Calculated properties

| crystal | space group | functional | remark | result |
|---|---|---|---|---|
| amorphous Ti72Ba28 oxide | - | r2SCAN+rVV10 | a learned potential made the glass | density 4.476 g cm⁻³; Young's modulus (Y) 85.188 GPa; average cation coordination number 6.332; average nearest-neighbor bond length 2.270 angstrom; formation energy per atom -3.376 eV per atom |
| BaAu3As | I4mm | r2SCAN meta-GGA | - | average QTAIM atomic volume of Ba 25.4 Å³; average QTAIM atomic volume of Au 24.1 Å³; average QTAIM atomic volume of As 20.3 Å³ |